Ga3N3Nb2Zr4 (C2/c, no. 15) was studied in r2SCAN, where its volume of the conventional unit cell equals 735.8 Å³ and its number of formula units Z equals 4.

NbO8Ta2Ti (Imm2, no. 44) was studied in PET-OMat-S (machine-learned potential), where its unit-cell volume equals 284.0 Å³ and its number of formula units Z equals 2.

Within PBEsol, Sc3In3HfSe8 (R-3m) is found to have a unit cell volume (hexagonal axes, 45 atoms) of 1140 Å³.

CuLuO2 (R-3m, no. 166) was studied in HSE06, where its unit-cell volume (hexagonal axes, Z = 3) equals 177.3 Å³ and its volume per atom equals 14.78 Å³.

Within SevenNet-l3i5 (machine-learned potential), sodium magnesium fluoride (Pnma, no. 62) is found to have a unit cell volume of 233.9 Å³ and a number of formula units Z of 4.

h-MgO (P63/mmc) was studied in LDA, where its unit cell volume equals 42.72 Å³ and its number of formula units Z equals 2.

Hf2GaO (R3m) was studied in LDA, where its cell volume (hexagonal axes, Z = 3) equals 175.4 Å³.

GeSi7Ti4 (C2, no. 5) was studied in PBEsol, where its conventional cell volume (24 atoms) equals 336.3 Å³.

Within WC, Zr2TiCu (P4/mmm) is found to have a cell volume (4 atoms) of 72.21 Å³ and a volume per atom of 18.05 Å³.

Within PBE+U, O6TaV2 (P42nm, no. 102) is found to have a unit-cell volume (18 atoms) of 199.6 Å³.

Al3Np (Pm-3m, no. 221) was studied in PBEsol (remark: not the ground state), where its unit cell volume (4 atoms) equals 74.74 Å³.

Within r2SCAN, Au5Sn (P2/m, no. 10) is found to have a volume of the conventional unit cell of 110.6 Å³, a number of atoms in the cell of 6 and a volume per atom of 18.43 Å³.

Within r2SCAN, HfCuSn (F-43m) is found to have a cell volume (12 atoms) of 233.9 Å³.

ZrW2Si6 (C222) was studied in PET-MAD-S 1.6 (machine-learned potential), where its cell volume V equals 255.5 Å³, its number of atoms in the cell equals 18 and its volume per atom equals 14.20 Å³.

LiCd4Bi3 (R-3m) was studied in r2SCAN, where its volume of the unit cell (hexagonal axes) equals 700.1 Å³, its number of atoms in the cell equals 24 and its volume per atom equals 29.17 Å³.

Within HSE06, MgO6Sc2Si (R-3, no. 148) is found to have a unit cell volume (hexagonal axes) of 295.9 Å³ and a number of atoms in the cell of 30.

Within r2SCAN+U, CrFe5O24P6 (C2/m, no. 12) is found to have a volume of the conventional unit cell of 773.3 Å³ and a number of formula units Z of 2.

Within r2SCAN+D3(BJ), tin dioxide (P63mc, no. 186) is found to have a volume of the conventional unit cell of 76.77 Å³ and a number of formula units Z of 2.

Ni3Sb4 (C2/m, no. 12) was studied in r2SCAN, where its unit cell volume equals 261.0 Å³ and its number of formula units Z equals 2.

Within r2SCAN, Co4TaW (P-3m1, no. 164) is found to have a cell volume V of 144.2 Å³, a number of formula units Z of 2 and a volume per atom of 12.02 Å³.

In3Ga3Sb2As3P (Cm) was studied in PET-MAD-S 1.6 (machine-learned potential), where its cell volume equals 648.1 Å³ and its number of atoms in the cell equals 24.

Within PBEsol+D3(BJ), 4H-SnS2 (P63mc) is found to have a volume of the conventional unit cell (6 atoms) of 128.5 Å³ and a volume per atom of 21.41 Å³.

Within PBEsol, Sn7Ge (P-43m) is found to have a unit cell volume (8 atoms) of 266.2 Å³.

LaO2SeTi (P4/mmm, no. 123) was studied in MACE-MPA-0 (machine-learned potential), where its unit-cell volume (Z = 1) equals 80.49 Å³.